Simulation summary

| formula | symmetry | theory | result |
|---|---|---|---|
| Cu2Ge3O8 | C2/m | DFT-r2SCAN | average on-site IFC (Cu) 166 N/m; average on-site IFC (Ge) 434 N/m; average on-site IFC (O) 256 N/m |
| MgZnS2 | P-4m2 | DFT-r2SCAN | average on-site IFC (Mg) 120 N/m; average on-site IFC (Zn) 103 N/m; average on-site IFC (S) 141 N/m |
| NiCr2GeO6 | R3 | r2SCAN+U | average on-site IFC (Ni) 207 N/m; average on-site IFC (Cr) 375 N/m; average on-site IFC (Ge) 403 N/m; average on-site IFC (O) 254 N/m |
| BaSnTe2 | P21/c | r2SCAN+rVV10 | average on-site IFC (Ba) 58 N/m; average on-site IFC (Sn) 72 N/m; average on-site IFC (Te) 70 N/m |
| ZnSnSbAs | R3m | r2SCAN+rVV10 | average on-site IFC (Zn) 82 N/m; average on-site IFC (Sn) 158 N/m; average on-site IFC (Sb) 133 N/m; average on-site IFC (As) 136 N/m |
| Th(HSO4)2(SO4) | P-1 | DFT-r2SCAN | average on-site IFC (Th) 281 N/m; average on-site IFC (H) 217 N/m; average on-site IFC (S) 1265 N/m; average on-site IFC (O) 394 N/m |
| GaCl2 | Pnna | r2SCAN+rVV10 | average on-site IFC (Ga) 124 N/m; average on-site IFC (Cl) 82 N/m |
| zinc selenite | P21/c | DFT-r2SCAN | average on-site IFC (Zn) 152 N/m; average on-site IFC (Se) 557 N/m; average on-site IFC (O) 236 N/m |
| strontium astatide | P-3m1 | r2SCAN+rVV10 | average on-site IFC (Sr) 61 N/m; average on-site IFC (At) 39 N/m |
| Sr3EuCl8 | I4/mmm | r2SCAN+rVV10 | average on-site IFC (Sr) 70 N/m; average on-site IFC (Eu) 67 N/m; average on-site IFC (Cl) 55 N/m |
| KAg2IrCl6 | R-3 | r2SCAN+rVV10 | average on-site IFC (K) 32 N/m; average on-site IFC (Ag) 41 N/m; average on-site IFC (Ir) 377 N/m; average on-site IFC (Cl) 93 N/m |
| Pt2Mo-type VNi2 | - | DFT-r2SCAN | average on-site IFC (V) 167 N/m; average on-site IFC (Ni) 156 N/m |
| Mg2ZnF6 | P-3m1 | DFT-r2SCAN | average on-site IFC (Mg) 205 N/m; average on-site IFC (Zn) 166 N/m; average on-site IFC (F) 122 N/m |
| LiNbO3-type FeScO3 | - | r2SCAN+U | average on-site IFC (Fe) 241 N/m; average on-site IFC (Sc) 243 N/m; average on-site IFC (O) 191 N/m |
| K2NaRuF6 | P21/c | DFT-r2SCAN | average on-site IFC (K) 33 N/m; average on-site IFC (Na) 82 N/m; average on-site IFC (Ru) 570 N/m; average on-site IFC (F) 114 N/m |
| AgScTe2O8 | Cmmm | DFT-r2SCAN | average on-site IFC (Ag) 103 N/m; average on-site IFC (Sc) 185 N/m; average on-site IFC (Te) 603 N/m; average on-site IFC (O) 196 N/m |
| sodium pentasulfide | Pnma | DFT-r2SCAN | average on-site IFC (Na) 30 N/m; average on-site IFC (S) 137 N/m |
| Cu(OH)F | P21/c | r2SCAN+rVV10 | average on-site IFC (Cu) 230 N/m; average on-site IFC (O) 405 N/m; average on-site IFC (H) 229 N/m; average on-site IFC (F) 89 N/m |
| LaO2 | P-1 | DFT-r2SCAN | average on-site IFC (La) 195 N/m; average on-site IFC (O) 162 N/m |
| LiMnAsO4 | Pnma | r2SCAN+U | average on-site IFC (Li) 40 N/m; average on-site IFC (Mn) 138 N/m; average on-site IFC (As) 793 N/m; average on-site IFC (O) 248 N/m |
| MoCr2Si6 | C222 | DFT-r2SCAN | average on-site IFC (Mo) 391 N/m; average on-site IFC (Cr) 271 N/m; average on-site IFC (Si) 200 N/m |
| BaCaV2O7 | Pnma | DFT-r2SCAN | average on-site IFC (Ba) 76 N/m; average on-site IFC (Ca) 130 N/m; average on-site IFC (V) 809 N/m; average on-site IFC (O) 244 N/m |
| Sc8Te | P-62m | DFT-r2SCAN | average on-site IFC (Sc) 85 N/m; average on-site IFC (Te) 109 N/m |
| YAlC | Cmcm | r2SCAN+rVV10 | average on-site IFC (Y) 180 N/m; average on-site IFC (Al) 153 N/m; average on-site IFC (C) 185 N/m |
| FrK2Au3Bi2 | R-3m | r2SCAN+rVV10 | average on-site IFC (Fr) 26 N/m; average on-site IFC (K) 25 N/m; average on-site IFC (Au) 63 N/m; average on-site IFC (Bi) 107 N/m |
| LiCu2SbS4 | I-42m | DFT-r2SCAN | average on-site IFC (Li) 47 N/m; average on-site IFC (Cu) 60 N/m; average on-site IFC (Sb) 239 N/m; average on-site IFC (S) 126 N/m |
| Ag2BeSnS4 | I-42m | DFT-r2SCAN | average on-site IFC (Ag) 47 N/m; average on-site IFC (Be) 111 N/m; average on-site IFC (Sn) 215 N/m; average on-site IFC (S) 137 N/m |
| CuMgCr4Se8 | F-43m | DFT-r2SCAN | average on-site IFC (Cu) 66 N/m; average on-site IFC (Mg) 107 N/m; average on-site IFC (Cr) 149 N/m; average on-site IFC (Se) 126 N/m |
| zircon-type holmium orthovanadate | - | DFT-r2SCAN | average on-site IFC (Ho) 216 N/m; average on-site IFC (V) 824 N/m; average on-site IFC (O) 251 N/m |
| defect chalcopyrite mercury gallium telluride | - | r2SCAN+rVV10 | average on-site IFC (Hg) 65 N/m; average on-site IFC (Ga) 124 N/m; average on-site IFC (Te) 108 N/m |
| IrAsS4 | C2/m | r2SCAN+rVV10 | average on-site IFC (Ir) 375 N/m; average on-site IFC (As) 195 N/m; average on-site IFC (S) 167 N/m |
| ScSe2 | C2/m | DFT-r2SCAN | average on-site IFC (Sc) 111 N/m; average on-site IFC (Se) 108 N/m |